lead palladium bromide (PbPdBr5) in C2/c, no. 15
functional: r2SCAN+rVV10
average atomic basin volume of lead from Bader analysis: 26.2 Å³
average atomic basin volume of palladium from Bader analysis: 15.3 Å³
average atomic basin volume of bromine from Bader analysis: 33.6 Å³

nickel germanide (Ni5Ge3) in C2/c, no. 15, absolute temperature 300 K
functional: r²SCAN
50% thermal conductivity accumulation frequency at 100 nm grain size: 69 cm-1
90% thermal conductivity accumulation frequency at 100 nm grain size: 202 cm-1